{"formula": "RbTlS₃", "sg": "P2₁, #4", "xc": "r2SCAN+rVV10", "E_hull [meV per atom]": 63, "atomisation energy per atom [eV/atom]": 3.07, "density [g/cm³]": 4.28, "heat of formation with spin-orbit effects included [eV/atom]": -0.579}
{"formula": "Al₄(P₂S₆)₃", "sg": "C2, #5", "case": "P_S + S_P antisite pair, charge: 0", "xc": "r2SCAN+rVV10", "swap energy ΔE_swap for two nearby atoms [eV]": 2.87}
{"formula": "YMg₇", "sg": "P-6m2, #187", "xc": "r2SCAN", "Y 4d partial density of states at the Fermi level per eV per Y atom": 1.77}
{"formula": "BaSrAuGe", "sg": "R3m, #160", "xc": "HISS", "average DOS within approximately ±0.2 eV of the Fermi level [states/eV per atom]": 0.591, "average band velocity magnitude at E_F [10⁵ m/s]": 3.507}
{"formula": "Ti₅ZnGa₄", "sg": "P4/mmm, #123", "xc": "r2SCAN", "magnetic moment [μB/atom]": 0.00}
{"formula": "K₂P₃", "sg": "Fmmm, #69", "xc": "r2SCAN with spin–orbit coupling", "remark": "The undoped crystal's own electrons and holes change the coefficient by 10 μV/K or more up to 10¹⁸ per cm³ at 900 K, and the second set's often at heavier doping and lower temperature too. Those values hang on the gap, and on giving electrons and holes the same relaxation time. r2SCAN usually makes a gap too narrow. HSE06 gives these bands a gap of 1.28 eV", "intrinsic carrier concentration at 600 K [cm^-3]": 1e+16, "intrinsic carrier concentration at 900 K [cm^-3]": 4.4e+17}
{"formula": "BeIn2Br4", "sg": "P21/m", "xc": "r2SCAN+rVV10", "effective mass of electrons [m_0]": 0.47}
{"formula": "Dy₃Ni₆Si₂", "sg": "Im-3m, #229", "xc": "r2SCAN", "bulk elastic modulus [GPa]": 130}
{"formula": "Cs6Pb5InBr18", "sg": "P-1", "case": "(010) surface", "xc": "r2SCAN+rVV10", "remark": "perhaps lowered by a distortion", "surface energy σ [J m-2]": 0.23}
{"formula": "cubic HfRu (111)/rhombohedral RbDyS₂ (10-14) stack", "xc": "r2SCAN+rVV10", "shortest film–substrate distance [Å]": 2.38, "interface dipole potential [eV]": 1.79}
{"formula": "TaIrRhIn", "sg": "I-4m2", "case": "on the lattice of ZrIrRhIn", "xc": "WC", "average DOS within approximately ±0.2 eV of the Fermi level [states/eV per atom]": 0.909, "average band velocity magnitude at E_F [10⁵ m/s]": 2.301}
{"formula": "LiCuCdGeS₄", "sg": "I-4, #82", "xc": "HSE06", "calculated E_gap [eV]": 2.48}
{"formula": "Zr2Pd2AgAuIn2", "sg": "P-4m2", "xc": "r2SCAN", "first-neighbor distance r(Zr–Au) [Å]": 2.86, "first-neighbor distance r(Zr–Pd) [Å]": 2.86, "first-neighbor distance r(Ag–In) [Å]": 2.87, "first-neighbor distance r(Pd–In) [Å]": 2.87}
{"formula": "Y3Pt on amorphous HfO2", "xc": "r2SCAN", "remark": "a learned potential made the glass", "vacuum WF of the gate electrode with the dielectric removed [eV]": 3.04}
{"formula": "MnPt5", "sg": "C2/m", "xc": "r2SCAN", "remark": "not the ground state", "atomic volume [Å³ per atom]": 15.1}
{"formula": "TiVCu", "sg": "P4/nmm, #129", "xc": "r2SCAN", "magnetic moment [μB/atom]": 0.00}
{"formula": "V₃Mn₄Ga", "sg": "Im-3m, #229", "case": "double counting: fixed, bands: pbesol, kelvin: 300", "xc": "PBEsol+DMFT at 300 K with a fixed double counting", "proportion of states on the magnetic ions at the poorer edge of the DMFT band gap, defined as 0 if the gap is absent or set by a broad band [%]": 0.00}
{"formula": "ordered Mg₀.₅Zn₀.₅O", "sg": "P3m1, #156", "xc": "r2SCAN", "electric field gradient V_zz at Mg [×10²¹ V/m²]": 1.71, "asymmetry parameter of the electric field gradient at Mg": 0.00, "abs(C_Q) for Mg [MHz]": 8.21, "highest nuclear quadrupole resonance frequency of magnesium [MHz]": 2.46, "electric field gradient V_zz at Zn [×10²¹ V/m²]": -8.23, "asymmetry parameter of the electric field gradient at Zn": 0.00}
{"formula": "ordered Hf₀.₅Zr₁.₅Ge", "sg": "Fmm2, #42", "xc": "r2SCAN", "remark": "metallic, and in good metals electrons carry most of the heat", "B/G": 1.39, "longitudinal wave velocity [km s⁻¹]": 5.53, "shear-wave speed c_s [km s⁻¹]": 3.35, "mean sound velocity v_m [km s⁻¹]": 3.70, "Debye temperature θ_D [K]": 407, "κ_L,min [W/m·K]": 0.93}
{"formula": "BaAg₄Ge₂", "sg": "Cmmm, #65", "xc": "r2SCAN", "colour parameter L*": 77, "a*": -1, "b*": 4, "colour coordinate C* (CIELAB)": 4}
{"formula": "Si", "sg": "C2/m, #12", "case": "at 600 K", "xc": "r2SCAN", "cubic anharmonic force as a percentage of the harmonic force at classical thermal displacements": 21, "percent 4-phonon contribution to τ⁻¹ of heat-carrying phonons": 12, "Wigner coherence term as a percentage of total κ_L": 1}
{"formula": "BaSnF₆", "sg": "R-3, #148", "xc": "r2SCAN", "bulk elastic modulus [GPa]": 43}
{"formula": "tetragonal Mg₂CoH₅", "xc": "r2SCAN", "effective mass of conduction electrons within the a–b plane [m_0]": 0.87, "electron effective mass along the c axis [m_0]": 0.46}
{"formula": "RhPt₂Ge₄", "sg": "R-3m, #166", "xc": "r2SCAN", "DOS(E_F) [per eV per atom]": 0.34}